First-principles data

KV2Mo2O8(AsO4) (space group P1) by r2SCAN+rVV10 → volume of the conventional unit cell (36 atoms) 528.8 Å³, volume per atom 14.69 Å³
ferroelectric lithium niobate (space group R3c) by optB88-vdW → volume of the conventional unit cell (hexagonal axes) 321.0 Å³, number of atoms in the cell 30, volume per atom 10.70 Å³
AlAsGa$_{2}$In$_{2}$P$_{4}$ (space group Cm) by DFT (PBEsol) → volume of the conventional unit cell (20 atoms) 452.3 Å³
Pb$_{5}$SrTe$_{6}$ (space group C2/m) by DFT (PBEsol) → volume of the conventional unit cell 816.1 Å³, number of atoms in the cell 24